Q: What does r2SCAN+rVV10 give for C8H20N6NiS2 [P-1, no. 2]?
A: The energy separation ΔE to the next valence band is 0.21 eV.

Q: What does r2SCAN give for BaSi2TeO8 [C2/m, no. 12]?
A: The energy separation ΔE to the next valence band is 0.09 eV.

Q: What does r2SCAN+rVV10 give for CH5O3P [P21/c, no. 14]?
A: The energy separation ΔE to the next valence band is 0.00 eV.

Task: estimate the r2SCAN+rVV10 result for the rubidium silver cadmium chloride RbAg2Cd2Cl7 [I4/mmm, no. 139].
Answer: energy separation ΔE to the next valence band 0.00 eV

Q: What does r2SCAN+rVV10 give for the terbium actinium sulfide Tb3AcS6 [P21/m, no. 11]?
A: The energy separation ΔE to the next valence band is 0.32 eV.

Task: estimate the r2SCAN+rVV10 result for POBr3 [Pnma, no. 62].
Answer: energy separation ΔE to the next valence band 0.00 eV

Task: estimate the r2SCAN+rVV10 result for the thallium lead erbium chloride TlPbErCl6 [P-31c, no. 163].
Answer: energy separation ΔE to the next valence band 0.00 eV

Q: What does r2SCAN+rVV10 give for C13H5F5O2 [P21, no. 4]?
A: The energy separation ΔE to the next valence band is 0.00 eV.

Q: What does r2SCAN give for intermetallic RbK2LiPb4 [Cmcm, no. 63]?
A: The energy separation ΔE to the next valence band is 0.17 eV.